Computed values

monoclinic MgV$_{2}$O$_{6}$(001) on top of cubic SiGe(110) by r2SCAN+rVV10 with HSE06 band edges => valence offset (film less substrate) -3.26 eV, conduction offset (film less substrate) -0.28 eV
Sr5Al6 (P-6m2) by DFT-r2SCAN => mean Bader basin volume (Sr) 22.7 Å³, mean Bader basin volume (Al) 34.2 Å³
Ba$_{3}$Sn$_{2}$P$_{4}$ (P2$_{1}$/c) by r2SCAN+rVV10 => mean Bader charge (Ba) 1.38 e, mean Bader charge (Sn) 0.67 e, mean Bader charge (P) -1.37 e
Sc$_{2}$HfNi$_{4}$Ge$_{2}$Si$_{2}$ (Immm) by DFT-r2SCAN => states at Fermi level with spin-orbit coupling 0.54 per eV per atom
Nb$_{6}$InSb (Pm-3) by DFT-PBEsol => net magnetic moment 0.0 μB/atom
In$_{2}$SbP(110) surface (I-42d) by r2SCAN+rVV10 => surface ionization energy 5.1 eV
Ag3Mg2PtO6 (C2/m) by DFT-r2SCAN => states at Fermi level with spin-orbit coupling 0.54 per eV per atom
NaMn$_{6}$(P$_{3}$O$_{10}$)(P$_{2}$O$_{7}$)$_{2}$ (P2$_{1}$/m) by r2SCAN+U => energy above hull 0.0 meV/atom, density 3.52 g/cm³
YScGeSe (R3m) by DFT-r2SCAN => states at the Fermi level 0.14 per eV per atom
Mg$_{16}$InAl$_{12}$ (Cm) by DFT-r2SCAN => plasma frequency 4.08 eV, rms Fermi velocity 6.14 ×10⁵ m/s, resistivity times mean free path 20.2 ×10⁻¹⁶ Ω m², lowest plasma frequency 3.96 eV, highest plasma frequency 4.18 eV, resistivity times mean free path along best axis 19.4 ×10⁻¹⁶ Ω m²
stannite Ag2CdGeSe4 (I-42m), Ge vacancy, in the growth that favours it most by r2SCAN+rVV10 with HSE06 band edges => formation energy with Fermi level at valence band top (charge +2) 1.60 eV, formation energy with Fermi level at valence band top (charge +1) 1.93 eV, formation energy with Fermi level at valence band top (charge -3) 5.18 eV
Au$_{2}$Se (P-3m1) by SevenNet-0 (machine-learned potential) (remark: without LO-TO splitting) => highest zone-center phonon frequency 126 cm-1